{"compound": "PbCdSTe", "space_group": "#160", "method": "PET-OMAD-S (machine-learned potential)", "volume of the unit cell (hexagonal axes) [Å³]": 383.4, "number of formula units Z": 3}